{"formula": "FeNi5Al4", "sg": "P4/mmm", "xc": "r2SCAN", "hyperbolic bandwidth [eV]": 0.00, "mean ε2 over 800–2500 nm (interband only, no Drude term)": 21}
{"formula": "LiFeO2", "sg": "Pmmn", "xc": "r2SCAN+U", "maximum local moment m_max [Bohr magnetons]": 3.90, "magnetization [T]": 0.00, "min(E_non-FM) − EFM [meV per magnetic atom]": -97, "measured": "LiFeO2 (tetragonal, I41/amd): ordered moment 4.5 μB (for Fe, 77 K)"}
{"formula": "orthorhombic KInSe2O6", "sg": "No. 62", "xc": "r2SCAN", "square root of the a-axis mean-square displacement of Se at 298 K [Å]": 0.093, "root-mean-square displacement of selenium atoms along b at 298 K [Å]": 0.088, "root-mean-square displacement of selenium along the c axis at 298 K [Å]": 0.109, "square root of the a-axis mean-square displacement of O at 298 K [Å]": 0.124, "root-mean-square displacement of oxygen atoms along b at 298 K [Å]": 0.110, "root-mean-square displacement of oxygen along the c axis at 298 K [Å]": 0.133}
{"formula": "Ga2CdO4 spinel", "xc": "PBEsol", "atomic volume [Å3/atom]": 11.4}
{"formula": "Mn3NiAl4", "sg": "P4/mmm", "xc": "r2SCAN", "density of electronic states at εF [per eV per atom]": 0.40}
{"formula": "triclinic C16H14FeN2O4S", "sg": "No. 2", "xc": "r2SCAN+rVV10", "energy above the convex hull [meV per atom]": 234, "cohesive energy of the solid [eV atom⁻¹]": 5.08, "density [g/cc]": 1.66}
{"formula": "rhombohedral SnCrSe2", "sg": "No. 166", "xc": "r2SCAN", "Cr 3d partial density of states at the Fermi level per eV per Cr atom": 0.13, "Sn 5s partial density of states at the Fermi level per eV per Sn atom": 0.084, "Sn 5p partial density of states at the Fermi level per eV per Sn atom": 0.33, "Se 4p partial density of states at the Fermi level per eV per Se atom": 0.35}
{"formula": "rhombohedral AlCu2Y", "sg": "No. 166", "xc": "r2SCAN", "principal EFG component Vzz at the Y site [×10²¹ V/m²]": -1.97, "asymmetry parameter of the electric field gradient at Y": 0.00, "principal EFG component Vzz at the Cu site [×10²¹ V/m²]": 5.73, "asymmetry parameter of the electric field gradient at Cu": 0.00, "modulus of the copper nuclear quadrupole coupling e²Qq/h [MHz]": 30.5, "highest NQR transition frequency for Cu [MHz]": 15.2}
{"formula": "Y4MgSe7", "sg": "Cm", "xc": "r2SCAN+rVV10", "average Bader volume of Y [Å³]": 15.2, "average Bader volume of Mg [Å³]": 6.1, "average Bader volume of Se [Å³]": 33.1}
{"formula": "Ta4Mo3Pt", "sg": "Pmmm", "xc": "r2SCAN", "interband contribution to ε2 at 3 eV": 17, "interband contribution to ε2 at 5 eV": 16}
{"formula": "tetragonal CoFe4Zr5", "sg": "No. 123", "xc": "r2SCAN", "resistivity × MFP, worst axis [×10⁻¹⁶ Ω m²]": 24.6}
{"formula": "Cu2InGaTe4", "sg": "I-42m", "xc": "r2SCAN+rVV10", "average partial charge on copper by Bader partitioning [e]": 0.21, "average partial charge on indium by Bader partitioning [e]": 0.80, "average partial charge on gallium by Bader partitioning [e]": 0.68, "average partial charge on tellurium by Bader partitioning [e]": -0.47}
{"formula": "monoclinic CdVBr4", "sg": "No. 12", "case": "120° spin spiral", "xc": "rVV10", "net magnetic moment μ [μB per atom]": 0.00}
{"formula": "Pd4Se", "sg": "P-421c", "case": "+3.6% uniaxial strain along [001], other dimensions held", "xc": "r2SCAN", "lowest q = 0 optical phonon frequency ν_opt (minus sign if imaginary) [1/cm]": 63.07}
{"formula": "cubic ZnScMg2", "sg": "No. 216", "case": "neutral vacancy on the Zn sublattice (V_{Zn}), periodic cell with 32 atoms", "xc": "r2SCAN", "D(E) averaged from about 0.4 eV below to about 0.4 eV above EF [states/eV per atom]": 0.447}
{"formula": "tetragonal PdV4S8", "sg": "No. 119", "case": "neutral vacancy on the S sublattice (v_{S}) (3-fold site), 26-site supercell, all Δμ = 0 relative to the elemental phases", "xc": "r2SCAN", "remark": "doubtful: the cell, or its vacuum, may be too small for this result", "energy of formation [eV]": 1.30}
{"formula": "wurtzite MgTe", "xc": "a fit to the RPA's screening (on r2SCAN's bands)", "screening wavenumber [Å⁻¹]": 1.11}
{"formula": "Cs2Pb2Ti2O7", "sg": "P-3m1", "xc": "r2SCAN shifted to the HSE06 gap+SOC", "energy at which direct absorption first reaches 1 per micrometre [eV]": 4.38, "calculated offset of the absorption onset above the band gap [eV]": 0.15, "energy at which direct absorption first reaches 10 per micrometre [eV]": 4.59, "α at 589 nm (direct transitions only) [per μm]": 0.00, "theoretical maximum power conversion efficiency of a 0.5 μm thick solar cell from direct absorption [%]": 0.0}
{"formula": "orthorhombic LiNaRb2S2", "sg": "No. 72", "xc": "r2SCAN+rVV10", "principal EFG component Vzz at the S site [×10²¹ V/m²]": 0.93, "asymmetry parameter of the electric field gradient at S": 0.39, "modulus of the sulfur nuclear quadrupole coupling e²Qq/h [MHz]": 1.55, "highest NQR transition frequency for S [MHz]": 0.796}
{"formula": "tetragonal PdCo2Y5", "sg": "No. 140", "xc": "r2SCAN", "Y 4d partial density of states at the Fermi level per eV per Y atom": 0.82, "Co 3d partial density of states at the Fermi level per eV per Co atom": 0.53, "Pd 4d partial density of states at the Fermi level per eV per Pd atom": 0.092}
{"formula": "non-crystalline germanium-antimony-sulfur (8 at.% Ge, 55 at.% Sb and 37 at.% S)", "xc": "r2SCAN+rVV10", "remark": "a learned potential made the glass; its conductivities tend to be high", "κ_min (Cahill-Pohl, 300 K) [W/m-K]": 0.32, "Cahill-Pohl minimum thermal conductivity at high temperature [W/m-K]": 0.33, "longitudinal acoustic (LA) sound velocity vLA [km/s]": 2.64, "transverse sound velocity vt [km/s]": 1.46}
{"formula": "GeO2/Ge(001) heterojunction with Te replacing an interfacial Ge atom", "case": "1.55×10¹⁴ cm⁻²", "xc": "HSE06", "remark": "a lone dopant may differ; an idealized interface; this method failed its lab check", "segregation energy relative to bulk germanium [eV]": -1.58, "dopant-induced potential step at the GeO2/Ge interface (positive when GeO2 bands rise relative to Ge) [eV]": -0.09}
{"formula": "trigonal InSrKCl6", "sg": "No. 163", "xc": "r2SCAN+rVV10", "principal EFG component Vzz at the Cl site [×10²¹ V/m²]": 10.7, "asymmetry parameter of the electric field gradient at Cl": 0.37, "modulus of the chlorine nuclear quadrupole coupling e²Qq/h [MHz]": 21.1, "highest NQR transition frequency for Cl [MHz]": 10.8}
{"formula": "tetragonal AgYCa2", "sg": "No. 99", "case": "(110)-oriented surface, 10.3 Å thick layer", "xc": "r2SCAN+SOC", "D(E) averaged from about 0.2 eV below to about 0.2 eV above EF [states/eV per atom]": 1.063}